## BaAg₃Sn (space group I4mm)
r2SCAN results
abs. cross section per particle volume (small sphere in water, 400–700 nm): 23 μm²/μm³
abs. cross section per particle volume (small sphere in water, 700–1350 nm): 5.8 μm²/μm³

## La₃Ni₃Bi (space group P6₃/m)
r2SCAN results
abs. cross section per particle volume (small sphere in water, 400–700 nm): 15 μm²/μm³
abs. cross section per particle volume (small sphere in water, 700–1350 nm): 5.2 μm²/μm³

## Rh₃ZnGa₂ (space group P4/mmm)
r2SCAN results
abs. cross section per particle volume (small sphere in water, 400–700 nm): 15 μm²/μm³
abs. cross section per particle volume (small sphere in water, 700–1350 nm): 6.9 μm²/μm³

## Nb₆PtSb (space group Pm3̄)
r2SCAN results
abs. cross section per particle volume (small sphere in water, 400–700 nm): 11 μm²/μm³
abs. cross section per particle volume (small sphere in water, 700–1350 nm): 2.7 μm²/μm³

## LaNi4Si (space group Cmmm)
r2SCAN results
abs. cross section per particle volume (small sphere in water, 400–700 nm): 20 μm²/μm³
abs. cross section per particle volume (small sphere in water, 700–1350 nm): 4.2 μm²/μm³

## CaNiGe (space group P4/nmm)
r2SCAN results
abs. cross section per particle volume (small sphere in water, 400–700 nm): 23 μm²/μm³
abs. cross section per particle volume (small sphere in water, 700–1350 nm): 9.9 μm²/μm³

## Ta₃AlC₂ MAX phase
r2SCAN results
abs. cross section per particle volume (small sphere in water, 400–700 nm): 10 μm²/μm³
abs. cross section per particle volume (small sphere in water, 700–1350 nm): 3.1 μm²/μm³

## NiPt (space group P4/nmm)
r2SCAN results
abs. cross section per particle volume (small sphere in water, 400–700 nm): 15 μm²/μm³
abs. cross section per particle volume (small sphere in water, 700–1350 nm): 2.6 μm²/μm³

## Mg₃Zn₂In (space group P4/mmm)
r2SCAN results
abs. cross section per particle volume (small sphere in water, 400–700 nm): 7.6 μm²/μm³
abs. cross section per particle volume (small sphere in water, 700–1350 nm): 1.1 μm²/μm³

## Ta₄MoCr (space group P4/mmm)
r2SCAN results
abs. cross section per particle volume (small sphere in water, 400–700 nm): 11 μm²/μm³
abs. cross section per particle volume (small sphere in water, 700–1350 nm): 5.2 μm²/μm³

## BiPtTe (space group Pmn2₁)
r2SCAN+rVV10 results
abs. cross section per particle volume (small sphere in water, 400–700 nm): 13 μm²/μm³
abs. cross section per particle volume (small sphere in water, 700–1350 nm): 5.4 μm²/μm³

## ordered Ta₀.₇₅Nb₀.₂₅ (space group P4/mmm)
r2SCAN results
abs. cross section per particle volume (small sphere in water, 400–700 nm): 18 μm²/μm³
abs. cross section per particle volume (small sphere in water, 700–1350 nm): 3.9 μm²/μm³

## LaCo2B6 (space group Immm)
r2SCAN results
abs. cross section per particle volume (small sphere in water, 400–700 nm): 15 μm²/μm³
abs. cross section per particle volume (small sphere in water, 700–1350 nm): 5.1 μm²/μm³

## MgCo₄Ga₁₁ (space group P2/m)
r2SCAN results
abs. cross section per particle volume (small sphere in water, 400–700 nm): 7.7 μm²/μm³
abs. cross section per particle volume (small sphere in water, 700–1350 nm): 3.7 μm²/μm³

## ScNiIr₂ (space group P4/mmm)
r2SCAN results
abs. cross section per particle volume (small sphere in water, 400–700 nm): 13 μm²/μm³
abs. cross section per particle volume (small sphere in water, 700–1350 nm): 3.2 μm²/μm³

## Pd₃PtGe₂ (space group Ibam)
r2SCAN results
abs. cross section per particle volume (small sphere in water, 400–700 nm): 15 μm²/μm³
abs. cross section per particle volume (small sphere in water, 700–1350 nm): 3.8 μm²/μm³

## Zr₅GeSb₂ (space group I4/mcm)
r2SCAN results
abs. cross section per particle volume (small sphere in water, 400–700 nm): 16 μm²/μm³
abs. cross section per particle volume (small sphere in water, 700–1350 nm): 6.3 μm²/μm³

## Sr₂Ni₂GeN (space group Immm)
r2SCAN results
abs. cross section per particle volume (small sphere in water, 400–700 nm): 28 μm²/μm³
abs. cross section per particle volume (small sphere in water, 700–1350 nm): 4.8 μm²/μm³

## Sc2RuZn (space group P4/mmm)
r2SCAN results
abs. cross section per particle volume (small sphere in water, 400–700 nm): 16 μm²/μm³
abs. cross section per particle volume (small sphere in water, 700–1350 nm): 7.7 μm²/μm³

## Sc₇Mg₂ (space group P3̄1m)
r2SCAN results
abs. cross section per particle volume (small sphere in water, 400–700 nm): 23 μm²/μm³
abs. cross section per particle volume (small sphere in water, 700–1350 nm): 5.7 μm²/μm³

## Ta₅W₄Zn (space group P4/mmm)
r2SCAN results
abs. cross section per particle volume (small sphere in water, 400–700 nm): 12 μm²/μm³
abs. cross section per particle volume (small sphere in water, 700–1350 nm): 4.5 μm²/μm³

## La2Pt4AsP3 (space group P-4m2)
r2SCAN results
abs. cross section per particle volume (small sphere in water, 400–700 nm): 15 μm²/μm³
abs. cross section per particle volume (small sphere in water, 700–1350 nm): 7.7 μm²/μm³

## Ca₂Mg₆Sn₃ (space group P6̄2m)
r2SCAN results
abs. cross section per particle volume (small sphere in water, 400–700 nm): 11 μm²/μm³
abs. cross section per particle volume (small sphere in water, 700–1350 nm): 3.9 μm²/μm³

## La₂Pd₃Si₂ (space group C2/m)
r2SCAN results
abs. cross section per particle volume (small sphere in water, 400–700 nm): 16 μm²/μm³
abs. cross section per particle volume (small sphere in water, 700–1350 nm): 5.3 μm²/μm³